hexagonal lanthanum(III) oxide [P-3m1], Sr_La-Sr_La; DFT-HSE06; E_bind (isolated defects minus complex) for Fermi energy at mid-gap -0.09 eV; E_bind (isolated defects minus complex) for Fermi energy at the conduction band edge -0.09 eV